First-principles data

Within r²SCAN, AgZnCo4Se8 (space group F-43m) is found to have a net spin moment of 0.0 μB/atom. sodium vanadium chloride (Na3VCl6) (space group C2) was studied in r2SCAN+U+rVV10, where its net spin moment equals 0.2 μB/atom.